Calculated properties

1. CuSnIrS4 (101) surface [No. 74], top layer Cu, then 2 S, from the bulk band edges: DFT-r2SCAN surface electron affinity χ 5.12 eV
2. BaCuSeF (100) surface [No. 129], top layer BaCuSeF, then BaCuSeF, from the bulk band edges: DFT-r2SCAN surface electron affinity χ 1.46 eV
3. wurtzite-stannite Cu2CdSiS4 (010) surface, top layer 2 S, then 2 Cu, from the bulk band edges: DFT-HSE06 surface electron affinity χ 3.55 eV
4. YWB4 (211) surface [No. 55], top layer YWB4, then YWB4, from the bulk band edges: DFT-HSE06 surface electron affinity χ 4.00 eV
5. K2CaSn2S4 [C2/m], (100) surface, 19.5 Å film: WC surface electron affinity χ 2.77 eV
6. Cu2InGaTe4 [I-4], (101) surface, ending in Cu over Te and Cu, from the bulk band edges: r²SCAN+rVV10 surface electron affinity χ 4.16 eV
7. ordered Ba0.5Ca0.5CO3 (10-10) surface [No. 150], top layer O, then O and Ca, from the bulk band edges: DFT-HSE06 surface electron affinity χ 1.37 eV
8. Sr2MnTiO6 (110) surface [No. 225], top layer a half-occupied layer of O, then Sr2MnTiO2, from the bulk band edges: DFT-HSE06 surface electron affinity χ 4.54 eV
9. MgBeO2 [Pna21], (110) surface, ending in BeO over BeO, from the bulk band edges: DFT-HSE06 surface electron affinity χ 1.98 eV
10. SrAgTeF (101) surface [No. 129], top layer Sr, then AgF, from the bulk band edges: DFT-r2SCAN surface electron affinity χ 1.56 eV
11. Sr2ZrO4 [Pbam], (111) surface, ending in 2 O over SrO, from the bulk band edges: DFT-r2SCAN surface electron affinity χ 0.50 eV
12. Ga2Se5 [C2/m], (10-1) surface, ending in half a plane of Se over Se and Se, from the bulk band edges: r²SCAN+rVV10 surface electron affinity χ 4.07 eV
13. ordered Mg0.2Zn0.8Se0.8Te0.2 (010) surface [No. 8], 8.2 Å film: DFT-r2SCAN surface electron affinity χ 3.39 eV
14. Li5NBr2 (100) surface [No. 71], top layer Li5NBr2, then Li5NBr2, from the bulk band edges: DFT-r2SCAN surface electron affinity χ 1.57 eV
15. Zn3BeSe4 (110) surface [No. 121], top layer ZnBeSe2, then Se, from the bulk band edges: DFT-HSE06 surface electron affinity χ 3.40 eV
16. Pb2NbO2(SeO3)2Cl (10-2) surface [No. 4], top layer O (out of OSe), then Se (out of OSe) and O, from the bulk band edges: DFT-HSE06 surface electron affinity χ 3.88 eV
17. NaCl-type TmN (210) surface, top layer TmN, then TmN, from the bulk band edges: DFT-HSE06 (remark: 4f levels left out) surface electron affinity χ 2.82 eV
18. Sr3Mg2Cu2Sb4 (10-11) surface [No. 164], top layer Cu, then Sb, Sr, Mg and Sb, from the bulk band edges: DFT-HSE06 surface electron affinity χ 2.80 eV
19. chalcopyrite BeGeP2 (101) surface, top layer a half-occupied layer of P, then Be, from the bulk band edges: DFT-HSE06 surface electron affinity χ 3.68 eV
20. BaGeS3 (10-1) surface [No. 14], top layer BaS, then S, from the bulk band edges: DFT-HSE06 surface electron affinity χ 2.12 eV
21. ordered Cd0.5Zn0.5SiAs2 (110) surface [No. 82], top layer CdSiAs2, then As, from the bulk band edges: DFT-r2SCAN surface electron affinity χ 3.86 eV
22. Ag3In(PO4)2 [C2/m], (112) surface, ending in O over O, O and O, from the bulk band edges: DFT-r2SCAN surface electron affinity χ 4.29 eV
23. high-pressure clinoenstatite (MgSiO3) [No. 15], (110) slab, top layer O, then Mg, from the bulk band edges: DFT-HSE06 surface electron affinity χ 1.94 eV
24. CuGaTeSe [Cc], (110) surface, ending in Cu over Te, from the bulk band edges: r²SCAN+rVV10 surface electron affinity χ 4.07 eV
25. ordered Mg0.25Zn0.75Se0.25Te0.75 (010) surface [No. 8], 8.5 Å film: DFT-HSE06 surface electron affinity χ 3.17 eV
26. Sr2CoWO6 [I4/m], (100) surface, 5.5 Å film: DFT-HSE06 (remark: not the ground state; doubtful: this k-mesh is coarse for a metal) surface electron affinity χ 2.38 eV
27. half-Heusler TiPtSn (111) surface, top layer Ti, then Pt, from the bulk band edges: DFT-r2SCAN surface electron affinity χ 2.95 eV
28. ordered AgIn0.5Ga0.5TeSe (110) surface [No. 5], top layer Ag, then Te, from the bulk band edges: r²SCAN+rVV10 surface electron affinity χ 4.65 eV
29. Ti3Sn5S12 [Pm], (001) surface, ending in S over Sn and S, from the bulk band edges: DFT-HSE06 surface electron affinity χ 4.83 eV
30. MgP4 (010) surface [No. 14], top layer P, then P, from the bulk band edges: DFT-HSE06 surface electron affinity χ 4.26 eV
31. rock-salt RbF (110) surface [No. 225], top layer a half-occupied layer of RbF, then RbF, from the bulk band edges: DFT-HSE06 surface electron affinity χ -0.37 eV
32. Rb2KRhCl6 (11-20) surface [No. 164], 10.5 Å film: DFT-PBEsol surface electron affinity χ 4.07 eV